1. Mn<sub>2</sub>AgAu<sub>8</sub> (C2/m, monoclinic): DFT-r2SCAN elastic stiffness C44 42.8 GPa, elastic stiffness C55 21.7 GPa, elastic stiffness C66 43.3 GPa, elastic stiffness C15 -3.2 GPa, elastic stiffness C25 3.3 GPa, elastic stiffness C35 1.5 GPa
2. SnSbSe4 (C2/m): r2SCAN+rVV10 elastic stiffness C11 34.5 GPa, elastic stiffness C12 11.5 GPa, elastic stiffness C13 15.6 GPa, elastic stiffness C22 97.0 GPa, elastic stiffness C23 36.3 GPa, elastic stiffness C33 88.0 GPa
3. C<sub>2</sub>H<sub>6</sub>ClCuSe (P2<sub>1</sub>/c, monoclinic): r2SCAN+rVV10 elastic stiffness C46 -1.0 GPa
4. Ba<sub>2</sub>Si<sub>3</sub>O<sub>8</sub> (P2<sub>1</sub>, monoclinic): DFT-r2SCAN elastic stiffness C46 -0.4 GPa
5. Au2SnSb (P4/mmm): DFT-r2SCAN elastic stiffness C11 116 GPa, elastic stiffness C12 99.4 GPa, elastic stiffness C13 44.6 GPa, elastic stiffness C33 169 GPa, elastic stiffness C44 4.9 GPa, elastic stiffness C66 65.5 GPa
6. SrCaSn2O6 (Pmc21): DFT-r2SCAN elastic stiffness C11 280 GPa, elastic stiffness C12 107 GPa, elastic stiffness C13 101 GPa, elastic stiffness C22 264 GPa, elastic stiffness C23 116 GPa, elastic stiffness C33 276 GPa
7. AlPS<sub>4</sub> (I222, orthorhombic): r2SCAN+rVV10 and r2SCAN elastic stiffness C11 131 GPa, elastic stiffness C12 0.2 GPa, elastic stiffness C13 8.2 GPa, elastic stiffness C22 13.7 GPa, elastic stiffness C23 10.9 GPa, elastic stiffness C33 15.0 GPa
8. Y<sub>5</sub>Rh<sub>4</sub>Zn (P4/mmm, tetragonal): DFT-r2SCAN elastic stiffness C11 151 GPa, elastic stiffness C12 93.3 GPa, elastic stiffness C13 67.5 GPa, elastic stiffness C33 157 GPa, elastic stiffness C44 37.8 GPa, elastic stiffness C66 40.4 GPa
9. YP<sub>3</sub>O<sub>9</sub> (P2<sub>1</sub>/m, monoclinic): DFT-r2SCAN elastic stiffness C44 28.4 GPa, elastic stiffness C55 16.2 GPa, elastic stiffness C66 13.5 GPa, elastic stiffness C15 12.6 GPa, elastic stiffness C25 -0.4 GPa, elastic stiffness C35 3.7 GPa
10. Co2Si-type Ni<sub>2</sub>Ge: DFT-r2SCAN elastic stiffness C44 39.9 GPa, elastic stiffness C55 43.6 GPa, elastic stiffness C66 44.0 GPa
11. Ba<sub>2</sub>MgV<sub>2</sub>Si<sub>4</sub>O<sub>14</sub> (P1, triclinic): r2SCAN+U elastic stiffness C11 193 GPa, elastic stiffness C12 59.1 GPa, elastic stiffness C13 34.9 GPa, elastic stiffness C22 182 GPa, elastic stiffness C23 39.9 GPa, elastic stiffness C33 114 GPa
12. PdCu2Ga3 (Pmc21): DFT-r2SCAN elastic stiffness C44 43.7 GPa, elastic stiffness C55 71.8 GPa, elastic stiffness C66 69.8 GPa